We ran r2SCAN on Hf<sub>2</sub>Pt<sub>4</sub>Sb<sub>4</sub>Ti (I-42m) and found that its magnitude of e²qQ/h at the Ti site is 7.60 MHz and its maximum titanium nuclear quadrupole resonance (NQR) frequency is 1.63 MHz.

When Sr3IO6 (R-3) is calculated with r2SCAN, the hull distance is 96 meV per atom, the cohesion energy is 4.48 eV atom⁻¹, the volumetric mass density is 4.82 g/cc and the SOC-corrected formation energy is -2.108 eV atom⁻¹.

We ran r2SCAN on Ga<sub>2</sub>LaNi<sub>2</sub> (I4/mmm) and found that its electric field gradient V<sub>zz</sub> at La is -9.24 ×10²¹ V/m², its EFG asymmetry parameter η at the La site is 0.00, its magnitude of e²qQ/h at the La site is 46.0 MHz, its maximum lanthanum nuclear quadrupole resonance (NQR) frequency is 9.87 MHz, its electric field gradient V<sub>zz</sub> at Ni is 0.32 ×10²¹ V/m² and its EFG asymmetry parameter η at the Ni site is 0.00.

We ran r2SCAN on ordered Ge<sub>0.75</sub>Si<sub>0.25</sub>O<sub>2</sub> (P3<sub>2</sub>) and found that its V/N is 13.3 Å3/atom.

When Ag<sub>5</sub>Sc (P-62m) is calculated with r2SCAN, the E<sub>form</sub> is -0.10 eV atom⁻¹.

When N<sub>4</sub>Ti<sub>2</sub>Zr (Cmcm) is calculated with HSE06+SOC, the σ<sub>cc</sub>/τ at zero doping and T = 300 K is 15 ×10¹⁸ per Ω m s, the σ<sub>cc</sub>/τ at zero doping and T = 600 K is 18 ×10¹⁸ per Ω m s and the σ<sub>cc</sub>/τ at zero doping and T = 900 K is 21 ×10¹⁸ per Ω m s.

When Au<sub>2</sub>BrCs<sub>3</sub> (Immm) is calculated with r2SCAN, the computed minimum direct band gap is 3.05 eV and the computed SOC-corrected band gap is 2.88 eV.

We ran r2SCAN+rVV10 on non-crystalline Si-N (26 at.% N, balance Si, 2.535 g/cm3) (remark: a learned potential made the glass) and found that its Young's modulus is 152.382 GPa, its mean number of nearest neighbours is 3.713, its bond length averaged over all bonds is 2.105 Å, its energy of formation is -0.277 eV atom⁻¹ and its scalar pressure is -0.696 GPa.